Simulation summary

MnPtNi6 in Fm-3m was studied in PET-OMat-S (machine-learned potential), where its unit-cell volume (Z = 4) equals 375.8 Å³ and its volume per atom equals 11.74 Å³.